Task: estimate the GGA-PBEsol result for L12 Pd3Au.
Answer: unit cell volume 60.75 Å³ and number of atoms in the cell 4

Q: What does r2SCAN+rVV10 give for NaOH·3H2O (P2_1)?
A: The unit cell volume is 199.9 Å³, the number of atoms in the cell is 24 and the volume per atom is 8.330 Å³.

Task: estimate the GGA-PBEsol result for Fe1 Se4 Ta4 Te4 (F-43m) (remark: not the ground state).
Answer: unit cell volume 1250 Å³ and number of formula units Z 4

Q: What does LDA give for Ir1 Rb1 S2 (R3m)?
A: The unit cell volume (hexagonal axes, 12 atoms) is 240.5 Å³.